{"compound": "LaAs2", "space_group": "P21/c", "system": "(001) surface, 5.1 Å film", "method": "GGA-PBEsol", "surface energy per unit area [J m-2]": 1.0}
{"compound": "V3Mn3Si2", "space_group": "R3m", "system": "(11-20) surface", "method": "r²SCAN", "surface energy per unit area [J m-2]": 2.2}
{"compound": "magnesium mercury sulfide MgHgS2", "space_group": "P-4m2", "system": "(001) surface plane, terminated by half a layer of Hg, with S beneath", "method": "r²SCAN", "surface energy per unit area [J m-2]": 0.3}
{"compound": "cesium copper cadmium sulfide CsCuCdS2", "space_group": "Cmme", "system": "(130) surface plane", "method": "r²SCAN", "surface energy per unit area [J m-2]": 0.4}
{"compound": "Hf-V-Ir compound Hf2VIr3", "space_group": "R-3m", "system": "(21-31) surface plane", "method": "r²SCAN", "surface energy per unit area [J m-2]": 2.6}
{"compound": "CaAs2O6", "space_group": "P-31m", "system": "(10-10) surface plane, terminated by 2 O, with As beneath", "method": "r²SCAN", "surface energy per unit area [J m-2]": 1.1}
{"compound": "Mn3Co", "space_group": "Cmcm", "system": "(021) surface", "method": "r²SCAN", "surface energy per unit area [J m-2]": 2.0}
{"compound": "HfZrRh2Sb2", "space_group": "P-4m2", "system": "(111) surface", "method": "r²SCAN", "remark": "may be polar", "surface energy per unit area [J m-2]": 1.9}